In2NiSc (No. 139) | DFT (r2SCAN) | conventional cell volume: 302.7 Å³ | number of formula units Z: 4
InRh3Se2Sn (No. 166) | r²SCAN+rVV10 | unit-cell volume (hexagonal axes, 21 atoms): 389.3 Å³ | volume per atom: 18.54 Å³
YbSe (Pm-3m) | hybrid DFT (HSE06) | unit cell volume: 48.81 Å³ | number of atoms in the cell: 2
Ba2HfNbO6 (No. 123) | DFT-PBE | volume of the conventional unit cell: 145.1 Å³ | number of atoms in the cell: 10